Computed values

r2SCAN+U+rVV10 gives FeCs2Br4 in P-1, No. 2 an E_hull of 22 meV per atom and a density of 4.06 g cm⁻³.
r2SCAN+U gives CoNiCuO4 in Imma, No. 74 (remark: One compound that might be among its lowest competing phases, Cu5Co19O32 (structure by analogy, space group R3m, with 56 atoms in its primitive cell), went uncalculated, so the energy above the hull may be too low) an E_hull of 14 meV per atom.
DFT-r2SCAN gives Er2EuS4 in Pnma, No. 62 (remark: 4f levels left out) an E_hull of 0.0 meV per atom, a density of 6.20 g cm⁻³ and a net moment μ_net not counting the erbium 4f electrons of 0.00 μB per formula unit. Experiment gives it a density of 6.18 g/cm³ (CaFe2O4 type, single crystal, X-ray).
DFT-r2SCAN predicts that Cr5InSe8 in C2/m, No. 12 has an E_hull of 16 meV per atom, a cohesive energy E_c of 3.65 eV/atom and a density of 5.51 g cm⁻³.